crystal & space group & functional & result \\
\hline
ClCuDyO₆Te₂ & #14 & r²SCAN+U & mean atoms-in-molecules (AIM) charge on Dy 2.29 e; mean atoms-in-molecules (AIM) charge on Cu 1.23 e; mean atoms-in-molecules (AIM) charge on Te 2.37 e; mean atoms-in-molecules (AIM) charge on Cl -0.74 e; mean atoms-in-molecules (AIM) charge on O -1.25 e \\
AsLiS₃Sr & #14 & r2SCAN meta-GGA & mean atoms-in-molecules (AIM) charge on Li 0.90 e; mean atoms-in-molecules (AIM) charge on Sr 1.56 e; mean atoms-in-molecules (AIM) charge on As 0.81 e; mean atoms-in-molecules (AIM) charge on S -1.09 e \\
Ir₂ScTa & #6 & r2SCAN meta-GGA & mean atoms-in-molecules (AIM) charge on Sc 1.60 e; mean atoms-in-molecules (AIM) charge on Ta 1.43 e; mean atoms-in-molecules (AIM) charge on Ir -1.52 e \\
Al₂₃Gd₄Ni₆ & #12 & r2SCAN meta-GGA & mean atoms-in-molecules (AIM) charge on Gd 1.27 e; mean atoms-in-molecules (AIM) charge on Ni -3.77 e; mean atoms-in-molecules (AIM) charge on Al 0.76 e \\
Ag₅AlAu₆ & #65 & r2SCAN meta-GGA & mean atoms-in-molecules (AIM) charge on Ag 0.17 e; mean atoms-in-molecules (AIM) charge on Au -0.42 e; mean atoms-in-molecules (AIM) charge on Al 1.64 e \\
MnV3S6 & P6322 & r2SCAN meta-GGA & mean atoms-in-molecules (AIM) charge on Mn 1.30 e; mean atoms-in-molecules (AIM) charge on V 1.46 e; mean atoms-in-molecules (AIM) charge on S -0.95 e \\
Ba₂IrO₃ & #71 & r2SCAN meta-GGA & mean atoms-in-molecules (AIM) charge on Ba 1.49 e; mean atoms-in-molecules (AIM) charge on Ir 0.76 e; mean atoms-in-molecules (AIM) charge on O -1.25 e \\
K2PaUTe4 & P2/m & r²SCAN+rVV10 & mean atoms-in-molecules (AIM) charge on K 0.79 e; mean atoms-in-molecules (AIM) charge on Pa 1.76 e; mean atoms-in-molecules (AIM) charge on U 1.65 e; mean atoms-in-molecules (AIM) charge on Te -1.25 e \\
Ga₂H₂O₉STe & #11 & r²SCAN+rVV10 & mean atoms-in-molecules (AIM) charge on Ga 2.07 e; mean atoms-in-molecules (AIM) charge on H 0.63 e; mean atoms-in-molecules (AIM) charge on Te 2.52 e; mean atoms-in-molecules (AIM) charge on S 4.07 e; mean atoms-in-molecules (AIM) charge on O -1.33 e \\
NdP₃O₉·3H₂O & #174 & r2SCAN meta-GGA & mean atoms-in-molecules (AIM) charge on Nd 2.45 e; mean atoms-in-molecules (AIM) charge on H 0.62 e; mean atoms-in-molecules (AIM) charge on P 3.88 e; mean atoms-in-molecules (AIM) charge on O -1.48 e \\
AlCl₅Pb & #15 & r²SCAN+rVV10 & mean atoms-in-molecules (AIM) charge on Pb 1.38 e; mean atoms-in-molecules (AIM) charge on Al 2.46 e; mean atoms-in-molecules (AIM) charge on Cl -0.77 e \\
NaAgC2 & P4/mmm & r2SCAN meta-GGA & mean atoms-in-molecules (AIM) charge on Na 0.87 e; mean atoms-in-molecules (AIM) charge on Ag 0.32 e; mean atoms-in-molecules (AIM) charge on C -0.59 e \\
CdCl₈SnSr₂ & #10 & r²SCAN+rVV10 & mean atoms-in-molecules (AIM) charge on Sr 1.63 e; mean atoms-in-molecules (AIM) charge on Cd 1.26 e; mean atoms-in-molecules (AIM) charge on Sn 1.38 e; mean atoms-in-molecules (AIM) charge on Cl -0.74 e \\
O₈Ra₃Ti₃ & #2 & r²SCAN+U & mean atoms-in-molecules (AIM) charge on Ra 1.55 e; mean atoms-in-molecules (AIM) charge on Ti 2.07 e; mean atoms-in-molecules (AIM) charge on O -1.36 e \\
KCeSiSe4 & P21 & r²SCAN+rVV10 & mean atoms-in-molecules (AIM) charge on K 0.84 e; mean atoms-in-molecules (AIM) charge on Ce 1.83 e; mean atoms-in-molecules (AIM) charge on Si 2.25 e; mean atoms-in-molecules (AIM) charge on Se -1.23 e \\
AcHfNpO₆ & #163 & r²SCAN+U & mean atoms-in-molecules (AIM) charge on Ac 2.40 e; mean atoms-in-molecules (AIM) charge on Np 2.68 e; mean atoms-in-molecules (AIM) charge on Hf 2.67 e; mean atoms-in-molecules (AIM) charge on O -1.29 e \\